Computed values

According to DFT-HSE06, LiAg$_3$Lu$_4$Te$_8$ (P$\bar{3}$m1) (remark: doubtful: the cell may not be fully relaxed) has a volume of the conventional unit cell (Z = 1) of 444.0 Å³.
At the r²SCAN+SOC level, In$_2$Ga$_2$AsSb$_3$ (P3m1) shows a volume of the conventional unit cell of 243.8 Å³ and a number of formula units Z of 1.
According to DFT-PBE, Sr$_3$Cd (Fm$\bar{3}$m) has a volume of the conventional unit cell of 668.7 Å³ and a number of atoms in the cell of 16.
At the PET-OMAD-S (machine-learned potential) level, SrPt$_3$Ga$_4$ (P4/mmm) shows a volume of the conventional unit cell (8 atoms) of 150.6 Å³.
According to DFT-PBEsol, NbNiAs (Pnma) has a volume of the conventional unit cell of 166.4 Å³ and a number of formula units Z of 4.
At the DFT-r2SCAN level, B3 magnesia shows a volume of the conventional unit cell of 94.69 Å³ and a number of atoms in the cell of 8.
According to r²SCAN+D3(BJ), Li$_2$ZnI$_4$ (lithium zinc iodide) (Cmmm) has a volume of the conventional unit cell (Z = 2) of 405.7 Å³.
According to DFT-PBEsol, AgInS$_2$ (AIS) (P6$_3$/mmc) has a volume of the conventional unit cell of 155.6 Å³ and a number of atoms in the cell of 8.
According to DFT-r2SCAN, Co$_7$Ni (P$\bar{6}$m2) has a volume of the conventional unit cell of 84.96 Å³ and a number of atoms in the cell of 8.
At the DFT-r2SCAN level, Sr2Ga3 (Cmcm) shows a volume of the conventional unit cell (20 atoms) of 557.5 Å³ and a volume per atom of 27.87 Å³.
At the DFT-r2SCAN level, Sr$_2$MnGeO$_6$ (Fm$\bar{3}$m) shows a volume of the conventional unit cell (40 atoms) of 440.4 Å³.
According to DFT-HSE06, SnSi$_2$CGe$_2$ (Imm2) has a volume of the conventional unit cell (12 atoms) of 229.8 Å³.